DFT results

Within r2SCAN meta-GGA, FrHgF₄ [C2/c] is found to have a mean electron effective mass of 5.30 m_e.
CuInSiSe₄ [I4̄] was studied in r2SCAN meta-GGA, where its mean electron effective mass equals 0.19 m_e.
Within r2SCAN meta-GGA, CsBeMnS₃ [Cmcm] is found to have a mean electron effective mass of 1.50 m_e.
ordered CsSe₀.₅S₀.₅ [P2₁/c] was studied in r2SCAN+rVV10, where its mean electron effective mass equals 2.70 m_e.
Within r2SCAN meta-GGA, Ba₄H₄AtCl₃ [I4mm] is found to have a mean electron effective mass of 0.57 m_e.
Rb₂PmPuTe₄ [P2/m] was studied in r2SCAN+rVV10, where its mean electron effective mass equals 11.00 m_e.
As₄N₆O [Pnnm] was studied in HSE06 hybrid DFT, where its mean electron effective mass equals 0.34 m_e.
ordered Mg₀.₅Zn₀.₅S [Pna2₁] was studied in HSE06 with spin-orbit coupling where it matters, over all directions, where its mean electron effective mass equals 0.25 m_e.
C10H5ClO3 [P-1] was studied in r2SCAN+rVV10, where its mean electron effective mass equals 5.60 m_e.
K₂PdS₂ [Cmc2₁] was studied in r2SCAN meta-GGA, where its mean electron effective mass equals 0.80 m_e.
Ga₅Al₃Se₅S₃ [P3m1] (at 1.5 gigapascals) was studied in rev-vdW-DF2, where its mean electron effective mass equals 0.48 m_e.
zircon-type BiVO₄ was studied in r2SCAN meta-GGA, where its mean electron effective mass equals 1.31 m_e.
C₈H₁₆N₂NiS₂ [C2/c] was studied in r2SCAN+rVV10, where its mean electron effective mass equals 18.00 m_e.
Within mBJ, MgCdZn₄O₆ [P3m1] is found to have a mean electron effective mass of 0.49 m_e.
Within r2SCAN meta-GGA, CsPb(HF₂)₃ [R3̄] is found to have a mean electron effective mass of 1.50 m_e.
Bi₃SBr₇ [P3m1] was studied in r2SCAN+rVV10, where its mean electron effective mass equals 0.49 m_e.